We ran revTPSS on the Ca-Pd-Au compound Ca2PdAu in Fm-3m and found that its unit-cell volume (Z = 4) is 356.2 Å³.
When the calcium iridium germanide CaIrGe2 in Cmcm is calculated with r2SCAN, the unit-cell volume is 320.3 Å³ and the number of formula units Z is 4.
When Ge1 O6 Pb1 Te1 in P312 is calculated with r2SCAN+rVV10, the unit-cell volume is 122.0 Å³ and the number of atoms in the cell is 9.
We ran HSE06 on Rb4RhO4 in C2/m and found that its unit-cell volume (18 atoms) is 389.4 Å³.
We ran SCAN on PbMgSeTe in Pmn21 and found that its unit-cell volume is 247.5 Å³ and its number of formula units Z is 2.
When Rh2O3(II)-type alumina is calculated with r2SCAN, the unit-cell volume is 166.2 Å³ and the number of atoms in the cell is 20.
We ran r2SCAN+U on Mn2O5 in Cmmm and found that its unit-cell volume is 158.1 Å³, its number of formula units Z is 2 and its volume per atom is 11.29 Å³.
We ran MACE-MPA-0 (machine-learned potential) on Mg2 S2 Te3 Zn3 in Imm2 and found that its unit-cell volume is 546.2 Å³, its number of formula units Z is 2 and its volume per atom is 27.31 Å³.
We ran HSE06 on the rubidium thallium lutetium fluoride Rb2TlLuF6 in P2_1/c and found that its unit-cell volume is 421.0 Å³ and its number of atoms in the cell is 20.
We ran r2SCAN on NaThReH6 in F-43m and found that its unit-cell volume is 375.5 Å³, its number of formula units Z is 4 and its volume per atom is 10.43 Å³.
When At1 Ba2 Cs1 O6 in R-3 is calculated with PBEsol, the unit-cell volume (hexagonal axes) is 583.1 Å³ and the number of formula units Z is 3.
We ran MACE-MPA-0 (machine-learned potential) on RbTl4AgO2S in P4/mmm and found that its unit-cell volume is 270.7 Å³ and its number of formula units Z is 1.